First-principles data

Task: estimate the PBEsol result for Y6Sc4InGaN12 (space group C2/m).
Answer: cell volume V (48 atoms) 619.3 Å³

Q: What does r2SCAN give for Ca2PdCu (space group Fm-3m)?
A: The unit-cell volume (Z = 4) is 349.1 Å³ and the volume per atom is 21.82 Å³.

Q: What does SevenNet-l3i5 (machine-learned potential) give for Ga2Al3As5 (space group Imm2)?
A: The unit cell volume is 474.9 Å³ and the number of formula units Z is 2.

Q: What does PBE give for LiSc2Si2 (space group P4/mbm)?
A: The cell volume V (Z = 2) is 180.7 Å³.

Q: What does PBEsol give for HfZr2CN2 (space group Immm)?
A: The cell volume (12 atoms) is 143.7 Å³ and the volume per atom is 11.98 Å³.

Q: What does PBE give for Zr2GeSi3 (space group C2/m)?
A: The unit cell volume is 412.6 Å³ and the number of atoms in the cell is 24.

Task: estimate the r²SCAN+rVV10 result for ZrTiO4 (space group Pc).
Answer: unit cell volume (12 atoms) 130.6 Å³

Q: What does HSE06 give for Sn6SiO8 (space group F-43m)?
A: The unit cell volume (Z = 4) is 1118 Å³.

Q: What does r²SCAN+SOC give for K4CdP2 (space group R-3m)?
A: The unit cell volume (hexagonal axes, Z = 3) is 757.6 Å³.

Q: What does N12 give for In3Ga2AsNSb3 (space group P1)?
A: The cell volume V (Z = 1) is 261.1 Å³.

Task: estimate the r2SCAN result for SrFe2O4 (space group Imma).
Answer: volume of the unit cell 355.1 Å³ and number of atoms in the cell 28

Task: estimate the r2SCAN result for Hg6SSe2Te3 (space group Pm).
Answer: unit cell volume 381.0 Å³, number of atoms in the cell 12 and volume per atom 31.75 Å³

Task: estimate the LAK result for zircon-type TmPO4.
Answer: unit cell volume (Z = 4) 278.9 Å³

Q: What does r²SCAN+rVV10 give for BiAl3O6 (space group C2/m)?
A: The unit cell volume (Z = 12) is 1398 Å³.

Q: What does r2SCAN give for Ti2CO (space group R3m)?
A: The unit cell volume (hexagonal axes) is 120.5 Å³, the number of formula units Z is 3 and the volume per atom is 10.04 Å³.

Task: estimate the LDA result for Al3P2As (space group I-4m2).
Answer: unit cell volume (Z = 2) 252.4 Å³

Q: What does PET-OMat-S (machine-learned potential) give for NbVN2 (space group P-6m2)?
A: The volume of the conventional unit cell (4 atoms) is 39.63 Å³.

Q: What does PBE give for LiY3Pd2Zn2 (space group R-3m)?
A: The cell volume (hexagonal axes, 24 atoms) is 553.9 Å³.

Q: What does PBEsol give for beta1-Ni3Si?
A: The cell volume (4 atoms) is 41.45 Å³ and the volume per atom is 10.36 Å³.

Q: What does r²SCANh give for PbTiO3 (space group P63mc)?
A: The volume of the unit cell (30 atoms) is 386.4 Å³.

Q: What does PBEsol give for MgCd2CuO4 (space group Cmmm)?
A: The unit-cell volume is 187.6 Å³ and the number of formula units Z is 2.

Task: estimate the PBEsol result for Sr2LaNbO6 (space group Fm-3m).
Answer: unit-cell volume (40 atoms) 627.9 Å³

Q: What does r²SCAN0 give for antifluorite Li2Te (space group Fm-3m)?
A: The unit cell volume is 274.0 Å³ and the number of formula units Z is 4.

Task: estimate the PET-OMat (a learned potential that was trained on PBE), at its own relaxed structure and not DFT's result for orthorhombic As2O5.
Answer: unit-cell volume (28 atoms) 360.9 Å³

Task: estimate the r2SCAN result for LaLuCo2Si2 (space group Imma).
Answer: unit-cell volume (24 atoms) 444.2 Å³ and volume per atom 18.51 Å³

Q: What does r²SCAN+rVV10 give for TlPO3 (space group P-31c)?
A: The unit cell volume is 289.4 Å³ and the number of atoms in the cell is 20.

Q: What does r2SCAN give for Rb2LuIO6 (space group Fm-3m)?
A: The cell volume (Z = 4) is 561.2 Å³.

Task: estimate the rVV10 result for TeBiI (space group P3m1).
Answer: volume of the conventional unit cell (Z = 1) 117.4 Å³

Q: What does r2SCAN give for Y3Cr2N6 (space group C2/m)?
A: The volume of the unit cell (22 atoms) is 263.3 Å³.

Task: estimate the r²SCAN+D3(BJ) result for TaHf2SSe5 (space group Cm).
Answer: unit cell volume (18 atoms) 422.4 Å³

Q: What does PBE+U give for CaCr4O7 (space group C2/c)?
A: The volume of the unit cell (Z = 4) is 690.2 Å³ and the volume per atom is 14.38 Å³.

Q: What does WC give for Sn3Si (space group P-4m2)?
A: The conventional cell volume is 123.4 Å³, the number of formula units Z is 1 and the volume per atom is 30.86 Å³.